First-principles data

Crystal	Space group	System	Method	Result
monoclinic NiSnSr	C2/m	Sn-119 Mossbauer data	r2SCAN	Sn isomer shift relative to CaSnO3 or SnO2 1.90 mm/s; Sn Mössbauer ΔEQ -1.64 mm/s; tin electric field gradient (Vzz) 17.6 ×10²¹ V/m²; Sn quadrupolar asymmetry parameter ηQ 0.88
tetragonal Se4Sr5Te	I4/m	at 600 K	r2SCAN+rVV10	50% thermal conductivity accumulation frequency 56 cm^-1; 90% thermal conductivity accumulation frequency 102 cm^-1
triclinic InSe3	P1	-	r2SCAN+rVV10	volume per atom 28.2 Å³ per atom
rhombohedral Ga7NP3Sb3	R3m	-	PET-OMat-S (machine-learned potential)	minimum optical phonon frequency ω_min at the Γ point (imaginary modes negative) 28.03 cm^-1